Computed values

Q: What does r2SCAN meta-GGA give for Fe3MnNb2 in R-3m?
A: The elastic constant (C11) is 306 GPa, the elastic constant (C12) is 105 GPa, the elastic constant (C13) is 84.3 GPa, the elastic constant (C33) is 293 GPa, the elastic constant (C44) is 80.8 GPa and the elastic constant (C14) is 9.5 GPa.

Task: estimate the r2SCAN+rVV10 result for F3H2Li in Pnma.
Answer: elastic constant (C44) 7.0 GPa, elastic constant (C55) 21.2 GPa and elastic constant (C66) 19.1 GPa

Task: estimate the r2SCAN+rVV10 result for TlCl in Cmcm.
Answer: elastic constant (C44) 9.6 GPa, elastic constant (C55) 22.7 GPa and elastic constant (C66) 3.0 GPa

Q: What does r2SCAN meta-GGA give for NiSbF in Pmn21?
A: The elastic constant (C44) is 42.9 GPa, the elastic constant (C55) is 31.8 GPa and the elastic constant (C66) is 17.1 GPa.